Computed values

| crystal | space group | method | theoretical band gap [eV] |
|---|---|---|---|
| YbZnN | P4/nmm, tetragonal | DFT-HSE06 | 0.00 |
| ZnInBiTe | R3m, rhombohedral | DFT (LDA) | 0.00 |
| Li3BaSr2BiSb2 | Amm2, orthorhombic | DFT-HSE06 | 1.36 |
| NaPu2Cl8 | C2/m | r2SCAN+rVV10 | 0.00 |
| NiCrF6 | R-3, rhombohedral | DFT-HSE06 | 2.51 |
| TlBiPa2O8 | I-4, tetragonal | DFT-HSE06 | 2.50 |
| CaZnF4 | P21/c | DFT-HSE06 | 7.37 |
| La2Ni2Ge2C | C2/m, monoclinic | DFT-r2SCAN | 0.00 |